Task: estimate the r²SCAN result for TiCo₂Pt (P4/mmm).
Answer: states at Fermi level with spin-orbit coupling 0.55 per eV per atom and cohesive energy with spin-orbit coupling 5.25 eV/atom

Task: estimate the r²SCAN result for Au₃Ga (Imm2).
Answer: states at Fermi level with spin-orbit coupling 0.30 per eV per atom